* Ba₃In₃Al (C2/m, no. 12): DFT-r2SCAN barium 5d density of states at the Fermi energy per eV per barium atom 0.47, indium 5s density of states at the Fermi energy per eV per indium atom 0.025, indium 5p density of states at the Fermi energy per eV per indium atom 0.56, aluminum 3p density of states at the Fermi energy per eV per aluminum atom 0.24